Calculated properties

At the DFT (r2SCAN) level, beta-Y$_{2}$Si$_{2}$O$_{7}$ shows a constant-volume specific heat capacity at 298 K of 0.541 J/g·K. According to r²SCANh, triclinic Sr$_{23}$CePoTe$_{7}$O$_{48}$ in #1 has a theoretical bandgap energy of 2.05 eV. At the r²SCAN+rVV10 level, the tetragonal Al$_{2}$SbAs(101) surface in #122 (outermost layer a half-occupied layer of Al, subsurface As, from the bulk band edges) shows a surface ionisation energy of 5.85 eV. According to DD-RSH-CAM, Li$_{\mathrm{i}}$ in 2H-WS$_{2}$ in #194 has a (+1/0) thermodynamic transition level above the valence band edge of 1.54 eV and a (+1/0) thermodynamic transition level below the conduction band edge of 0.08 eV. At the DFT (r2SCAN) level, tetragonal Nb$_{8}$Ni in #139 shows a theoretical bandgap energy of 0.00 eV. At the rVV10 level, B2 YMg in #221 shows a B$_{0}$ of 42 GPa. Experimentally, it has a bulk modulus of 42 GPa (Voigt average from measured stiffnesses). According to r²SCAN+rVV10, PbFI/PbI$_{2}$ bilayer has a binding energy between the layers of 8.69 meV/Å² and an interlayer distance of 3.785 Å. According to r²SCAN+rVV10, cubic K$_{6}$EuBr$_{8}$ in #225 has an energy above the ground-state hull of 18 meV/atom, a cohesive energy E$_{c}$ of 3.36 eV atom⁻¹ and a D$_{calc}$ of 3.06 g/cm³. At the DFT (r2SCAN) level, triclinic Y$_{3}$BiO$_{7}$ in #2 shows a wavenumber of the highest-lying longitudinal polar phonon of 665 cm-1. According to r²SCAN+rVV10, Na2InPuI6 in R3 has a modulus of the Pu atomic spin moment with SO coupling of 4.77 μ_B and a net spin magnetisation including spin-orbit coupling of 4.87 μB per formula unit. At the r²SCAN with HSE06 band edges level, MoN/Ge(111) (remark: this method failed its lab check) shows an electron Schottky barrier of 0.75 eV and a hole Schottky barrier of -0.10 eV. According to DFT (PBEsol), monoclinic MgGa$_{2}$S$_{2}$Te$_{2}$ in #5 has a theoretical direct gap E$_{g}$,dir of 1.573 eV.